{"formula": "GeAsTe3", "sg": "P-31m", "xc": "r²SCAN+rVV10", "monolayer IP [eV]": 5.13, "monolayer electron affinity χ [eV]": 4.10, "vertical distance between the top and bottom atoms of a layer [angstrom]": 3.74, "lattice strain on going from bulk to free-standing monolayer [%]": -0.4, "interlayer spacing in the crystal [angstrom]": 7.11, "shortest interlayer contact distance d_min [angstrom]": 3.95}
{"formula": "BiI3", "sg": "P-31m", "xc": "r²SCAN+rVV10", "monolayer IP [eV]": 6.74, "monolayer electron affinity χ [eV]": 3.83, "vertical distance between the top and bottom atoms of a layer [angstrom]": 3.62, "lattice strain on going from bulk to free-standing monolayer [%]": 0.5, "interlayer spacing in the crystal [angstrom]": 7.00, "shortest interlayer contact distance d_min [angstrom]": 4.22}
{"formula": "MnPt3Se8", "sg": "R-3m", "xc": "r²SCAN+rVV10", "monolayer IP [eV]": 5.80, "monolayer electron affinity χ [eV]": 4.91, "vertical distance between the top and bottom atoms of a layer [angstrom]": 2.71, "lattice strain on going from bulk to free-standing monolayer [%]": -0.2, "interlayer spacing in the crystal [angstrom]": 5.83, "shortest interlayer contact distance d_min [angstrom]": 3.77}